First-principles data

Task: estimate the r2SCAN result for Y6CoNi in Pmc21.
Answer: energy above hull 17 meV/atom, cohesive energy 4.38 eV/atom, states at Fermi level 0.85 per eV per atom, unenhanced Sommerfeld coefficient 16.08 mJ/(mol K²) and density 5.13 g/cm³

Task: estimate the r2SCAN result for TiVSb in I4/mmm.
Answer: energy above hull 15 meV/atom, cohesive energy 4.39 eV/atom, states at Fermi level 0.62 per eV per atom, unenhanced Sommerfeld coefficient 4.38 mJ/(mol K²), density 6.82 g/cm³ and formation energy with spin-orbit coupling -0.421 eV/atom

Task: estimate the r2SCAN result for Ni₂RhB in Cmcm.
Answer: energy above hull 16 meV/atom, cohesive energy 5.46 eV/atom, states at Fermi level 0.84 per eV per atom, unenhanced Sommerfeld coefficient 7.88 mJ/(mol K²) and density 9.54 g/cm³

Q: What does r2SCAN give for CuMnSbS₄ in Imma?
A: The energy above hull is 43 meV/atom, the cohesive energy is 3.57 eV/atom, the states at Fermi level is 0.37 per eV per atom, the unenhanced Sommerfeld coefficient is 6.16 mJ/(mol K²), the density is 4.45 g/cm³ and the formation energy with spin-orbit coupling is -0.500 eV/atom.

Task: estimate the r2SCAN result for SrNiPdSn₂ in I4̄m2.
Answer: energy above hull 56 meV/atom, cohesive energy 3.95 eV/atom, states at Fermi level 0.58 per eV per atom, unenhanced Sommerfeld coefficient 6.80 mJ/(mol K²), density 7.14 g/cm³ and formation energy with spin-orbit coupling -0.530 eV/atom

Q: What does r2SCAN give for Au₃InBiSb in P2₁/m?
A: The energy above hull is 43 meV/atom, the cohesive energy is 2.99 eV/atom, the states at Fermi level is 0.37 per eV per atom, the unenhanced Sommerfeld coefficient is 5.28 mJ/(mol K²), the density is 11.82 g/cm³ and the formation energy with spin-orbit coupling is -0.063 eV/atom.

Q: What does r2SCAN+rVV10 give for La₄BiTe₃ in Cmmm?
A: The energy above hull is 1 meV/atom, the cohesive energy is 5.09 eV/atom, the states at Fermi level is 0.55 per eV per atom, the unenhanced Sommerfeld coefficient is 10.40 mJ/(mol K²), the density is 6.93 g/cm³ and the formation energy with spin-orbit coupling is -1.711 eV/atom.

Task: estimate the r2SCAN result for Cr₄PtGa₁₇ in F4̄3m.
Answer: energy above hull 39 meV/atom, cohesive energy 3.22 eV/atom, states at Fermi level 0.37 per eV per atom, unenhanced Sommerfeld coefficient 19.1 mJ/(mol K²), density 7.28 g/cm³ and formation energy with spin-orbit coupling -0.137 eV/atom

Q: What does r2SCAN give for Sr₆PtAu₃ in P2₁/c?
A: The energy above hull is 36 meV/atom, the cohesive energy is 3.36 eV/atom, the states at Fermi level is 0.52 per eV per atom, the unenhanced Sommerfeld coefficient is 12.2 mJ/(mol K²), the density is 6.24 g/cm³ and the formation energy with spin-orbit coupling is -0.672 eV/atom.

Q: What does r2SCAN give for MgPd₅P₂ in Immm?
A: The energy above hull is 89 meV/atom, the cohesive energy is 4.15 eV/atom, the states at Fermi level is 0.37 per eV per atom, the unenhanced Sommerfeld coefficient is 7.04 mJ/(mol K²) and the density is 8.14 g/cm³.

Task: estimate the r2SCAN result for Mg2RuIrP2 in Ibam.
Answer: energy above hull 111 meV/atom, cohesive energy 4.53 eV/atom, states at Fermi level 0.34 per eV per atom, unenhanced Sommerfeld coefficient 4.74 mJ/(mol K²), density 7.12 g/cm³ and formation energy with spin-orbit coupling -0.590 eV/atom

Q: What does r2SCAN give for LiPu4O12 in C2/m?
A: The energy above hull is 102 meV/atom, the cohesive energy is 5.50 eV/atom, the states at Fermi level is 0.09 per eV per atom, the unenhanced Sommerfeld coefficient is 3.7 mJ/(mol K²), the density is 7.50 g/cm³ and the formation energy with spin-orbit coupling is -2.726 eV/atom.